DFT-HSE06 gives trigonal Al5GaN5P (P3m1) (+3% biaxial strain in the (0001) plane, other dimensions held) an electronic density of states near the Fermi level (within about 0.4 eV) of 0.024 states/eV per atom.

DFT-PBEsol gives In substituting for Al (next to 6 Al and 6 V) in V2Al3 (P4/m) (1 in 18) an electronic density of states near the Fermi level (within about 0.4 eV) of 0.730 states/eV per atom.